Calculated properties

RbAuS in Cmcm by r2SCAN+rVV10 → volume of the unit cell 345.6 Å³, number of atoms in the cell 12
Ta3Ru2CN4 in P3m1 by r2SCAN+SOC → unit-cell volume 106.9 Å³, number of atoms in the cell 10
Cs3K3Te2SSe3 in R3 by HSE → unit cell volume (hexagonal axes) 1556 Å³, number of atoms in the cell 36
Cs2SI2Br4 in I4/mmm by GGA-PBEsol → volume of the conventional unit cell (18 atoms) 627.2 Å³
K2NaTlAs2 in Ibam by HSEsol → unit-cell volume 703.2 Å³, number of formula units Z 4
Zr3PdAu5Al3 in Imm2 by r²SCAN → conventional cell volume 427.8 Å³, number of atoms in the cell 24
B2 YMg by optB86b-vdW → unit cell volume (Z = 1) 53.56 Å³
UZn2Ge2 in I4/mmm by GGA-PBEsol → volume of the conventional unit cell 175.0 Å³, number of atoms in the cell 10
SrSn3Sb4 in Pnma by r2SCAN+rVV10 → cell volume 1028 Å³, number of formula units Z 4, volume per atom 32.11 Å³
LiCaCu3Ru3O12 in R-3 by r2SCAN+U → unit cell volume (hexagonal axes, 60 atoms) 612.0 Å³
Hf6C in P-31m by SOGGA → unit cell volume (Z = 1) 136.1 Å³, volume per atom 19.44 Å³
Sr2CuO2(CO3) in P-421m by r²SCAN → cell volume V 229.1 Å³, number of atoms in the cell 18
Cs2AuH2 in I4/mmm by r2SCAN+rVV10 → unit cell volume (Z = 2) 364.1 Å³, volume per atom 36.41 Å³
B2 ScAg in Pm-3m by PW91 → volume of the unit cell 40.38 Å³, number of atoms in the cell 2
calcium zinc oxysulfide in P63mc by r²SCAN → cell volume V 138.0 Å³, number of atoms in the cell 8
Sr3Ag3Au2 in Cmcm by r²SCAN → unit cell volume 857.0 Å³, number of atoms in the cell 32
MnFe2Ni3 in P4/mmm by r²SCAN → unit cell volume (Z = 1) 70.62 Å³
TiRu3 in Imm2 by r²SCAN → cell volume (8 atoms) 112.2 Å³
MgZn3S4 in Pm by GGA-PBEsol → unit-cell volume 160.2 Å³, number of formula units Z 1, volume per atom 20.03 Å³
In2Bi2S5 in P-3m1 by HSE06+D3(BJ) → unit cell volume 208.1 Å³, number of atoms in the cell 9
Pd3Se4 in Fd-3m by r²SCAN → volume of the conventional unit cell (56 atoms) 1173 Å³, volume per atom 20.95 Å³
Mg3ZnO4 in P-6m2 by BEEF-vdW → cell volume V 92.68 Å³, number of formula units Z 1
magnesium tin nitride in R-3m by r2SCANh → unit cell volume (hexagonal axes, 12 atoms) 133.2 Å³, volume per atom 11.10 Å³
YbCu2Mo3O12 in P21/m by r2SCAN+U → volume of the conventional unit cell 485.3 Å³, number of formula units Z 2